Computed values

- Sr2BiSb2 (Immm), on the lattice of Ba2BiSb2: DFT-PBEsol mean nearest-neighbor separation 3.296 Å, mean Sr-site bond distance (CN = 8) 3.594 Å
- Ni5Rh4Ir (C2/m): r2SCAN + spin-orbit coupling anisotropy constant K 3.64 MJ/m³, magnetic anisotropy ΔE 0.28 meV per magnetic atom, μ₀H_K 13 T, magnetic hardness parameter 3.13, upper bound on (BH)_max 92 kJ/m³, magnetic polarization J (spin only) 0.68 T
- AgCuHgPbTe4 (#82): DFT-PBEsol lowest q = 0 optical phonon frequency ν_opt (minus sign if imaginary) 29.69 cm⁻¹
- LaBN2 (#2): DFT-r2SCAN Fröhlich α (electrons) 2.43, binding energy of the electron polaron 148 meV, polaronic electron mass 3.1 m_e, valence-band Fröhlich constant 2.14, binding energy of the hole polaron 129 meV, polaron mass for holes 2.2 m_e
- Ge4Se3S (#2), at T = 300 K: r2SCAN+rVV10 frequency below which phonons contribute 50% of κ_L 44 cm⁻¹, frequency below which phonons contribute 90% of κ_L 92 cm⁻¹
- HfTaCr (#74): DFT-r2SCAN plasma energy ħω_p 3.33 eV, r.m.s. Fermi speed 2.64 ×10⁵ m/s, ρ_0 × λ 12.9 ×10⁻¹⁶ Ω m², smallest principal plasma frequency 3.08 eV, largest principal plasma frequency 3.69 eV, best-axis ρλ 11.2 ×10⁻¹⁶ Ω m²
- double perovskite Ba2ScSbO6: DFT-r2SCAN Ba-projected ⟨ω_ph⟩ 112 cm⁻¹, Sc-projected ⟨ω_ph⟩ 281 cm⁻¹, Sb-projected ⟨ω_ph⟩ 247 cm⁻¹, O-projected ⟨ω_ph⟩ 394 cm⁻¹
- scheelite ZrGeO4(001)/monoclinic HfS3(001) heterojunction: r2SCAN+rVV10 with HSE06 band edges VBO (ZrGeO4 relative to HfS3) -2.10 eV, CBO (ZrGeO4 relative to HfS3) 1.78 eV
- Co2In3 (#164): DFT-HSE06 (remark: doubtful) lowest q = 0 optical phonon frequency ν_opt (minus sign if imaginary) 82.71 cm⁻¹
- Si2C3 (#119): DFT-r2SCAN (remark: without LO-TO splitting) highest-frequency Γ mode without LO–TO splitting 1031 cm⁻¹
- Cu2CrO2 (#164): DFT-HSE06 (remark: not the ground state; without LO-TO splitting) highest-frequency Γ mode without LO–TO splitting 680 cm⁻¹
- Tm2Zn17 (#194): DFT-r2SCAN Tm 5d partial density of states at the Fermi level per eV per Tm atom 0.75, Zn 3d partial density of states at the Fermi level per eV per Zn atom 0.006
- Cd3ZnTe4 (#121): r2SCAN+rVV10 bulk modulus 45 GPa
- Au4GeO4 (#86): derived from AMSET without the carriers' screening of phonons (r2SCAN's bands fitted to HSE06's, with spin-orbit coupling), and from the phonons' Boltzmann equation (r2SCAN) peak p-type ZT at 600 K with the lattice thermal conductivity scaled from 300 K 0.512
- YAuIn2 (P4/mmm): DFT-r2SCAN electronic density of states N(E_F) with SO coupling 0.44 per eV per atom
- Ba3CdZnSc2As2O5 (I-4m2): DFT-r2SCAN bulk modulus 81 GPa
- Li2BaHfO4 (I-42m): HSE06+BSE n(589 nm) with excitonic effects 1.980
- La2Y3 (#166): DFT-r2SCAN cohesive energy 4.02 eV per atom, density 5.15 g/cm3
- GdAu2Si2 (#139): DFT-r2SCAN maximum spin moment within an atomic sphere 7.09 μB
- Sc4GeSe2O (#10): DFT-r2SCAN mean O-site bond distance (CN = 6) 2.433 Å
- C4H8Br2N4 (#14): r2SCAN + spin-orbit coupling spin splitting ΔE_VB 0.00 meV, α (VB spin splitting) 0.00 eV Å, conduction-electron spin splitting 0.00 meV, conduction-band spin-splitting coefficient α 0.00 eV Å
- CsCuF5 (#71): DFT-r2SCAN cesium 5p occupation number per atom 6.0, centre of gravity of the occupied Cs 5p states with respect to the top of the valence band -4.06 eV, copper 3d occupation number per atom 8.6, centre of gravity of the occupied Cu 3d states with respect to the top of the valence band -3.99 eV, fluorine 2p occupation number per atom 5.5, centre of gravity of the occupied F 2p states with respect to the top of the valence band -1.78 eV
- Mg3ScS4 (#65): DFT-HSE06 average DOS within approximately ±0.2 eV of the Fermi level 0.238 states/eV per atom
- gallium vanadate (GaVO4) (#13): DFT-HSE06 formation enthalpy -2.12 eV per atom
- Ir2Ge5 (C2/c): DFT-r2SCAN formation enthalpy -0.15 eV per atom
- RhIrAl4 (C2/m): DFT-r2SCAN electronic density of states N(E_F) with SO coupling 0.19 per eV per atom, cohesive energy with SOC 5.15 eV per atom
- BaRh3BAs (#63): DFT-r2SCAN Ba 5d partial density of states at the Fermi level per eV per Ba atom 0.16, Rh 4d partial density of states at the Fermi level per eV per Rh atom 0.25, B 2p partial density of states at the Fermi level per eV per B atom 0.11, As 4s partial density of states at the Fermi level per eV per As atom 0.008, As 4p partial density of states at the Fermi level per eV per As atom 0.33
- YHf2Ta6N10 (#6): DFT-r2SCAN calculated E_g 0.00 eV
- HfH2 on Si(001): r2SCAN with HSE06 band edges (remark: this method failed its lab check) barrier height Φ_Bn 0.24 eV, barrier height Φ_Bp 0.88 eV
- NaPrSnSe3 (#44): r2SCAN+rVV10 bulk modulus 45 GPa
- La2Ag (I4/mmm): DFT-r2SCAN unscreened Drude ħω_p 3.87 eV, minimum unscreened plasma energy over polarizations 3.19 eV, lowest plasmon frequency 10.72 eV, negative of the ratio of the real to the imaginary part of the permittivity at 633 nm 0.46, solar absorptance of an opaque sample 39 %, light transmittance τ_v of a 10 nm layer 28 %
- BaBiPO6 (#149): DFT-r2SCAN low-frequency dielectric constant 12.3